Computed values

formula  symmetry  system  functional  net magnetic moment μ [μB per atom]
Ru2CoSi  F-43m  on the lattice of Fe2CoSi  HSE06 hybrid DFT  1.1
YMnGeO5  P-1  -  r2SCAN+U  0.0